Computed values

| crystal | symmetry | system | method | remark | net spin moment [Bohr magnetons per atom] |
|---|---|---|---|---|---|
| Li2YbSnO4 | Imm2 | - | DFT (r2SCAN) | - | 0.00 |
| CoNiZn2 | Cmmm | - | DFT (r2SCAN) | - | 0.30 |
| Mo2Co3Si | P63/mmc | - | DFT (r2SCAN) | the magnetic order is undecided | 0.11 |
| Mg3V2O8 | Cmce | - | HSEsol | - | 0.00 |
| Nb3W2Mo4 | P-3m1 | - | vdW-DF3-opt2 | - | 0.00 |
| CsThCo4Ge4 | P4/mmm | - | DFT (r2SCAN) | - | 0.00 |
| CoPdPt2N | P4/mmm | on the lattice of CoPdNi2N | hybrid DFT (HSE06) | - | 0.55 |
| Mg16Zn16Te31S | Cmm2 | - | HSEsol | - | 0.00 |
| LaMnAl6 | P4/mmm | spins ferromagnetic | hybrid DFT (HSE06) | - | 0.39 |
| Mn2PtPd | P4/mmm | - | hybrid DFT (HSE06) | not the ground state | 2.34 |
| Ba2MnTaO6 | Fm-3m | - | DFT (r2SCAN) | - | 0.40 |
| β-BiAsO4 | - | - | DFT (r2SCAN) | - | 0.00 |
| Ti6IrIn | Pm-3 | - | DFT (r2SCAN) | - | 0.00 |
| Fe4PtPd3 | C2/m | - | WC | - | 1.65 |
| ScWFe4 | F-43m | - | DFT (r2SCAN) | - | 1.32 |
| CuSnO2 | C2/m | - | HISS | - | 0.00 |
| SrYScTe4 | Pnma | - | HSE06+D3 | - | 0.00 |
| Sc2VAlN | P4/mmm | - | DFT (r2SCAN) | - | 0.36 |
| VOF | Ama2 | - | r²SCAN+U | - | 0.67 |
| R-Nb2O5 | C2/m | - | hybrid DFT (HSE06) | - | 0.00 |
| Rh3Cu2Ag2 | Amm2 | - | r²SCAN+D3(BJ)-ATM | - | 0.06 |
| NaV2O4 | C2/c | - | r²SCAN0 | - | 0.43 |
| AgMg2GaS4 | I-42m | - | hybrid DFT (HSE06) | - | 0.00 |
| Co3Ni5 | P2/m | - | DFT (r2SCAN) | - | 1.15 |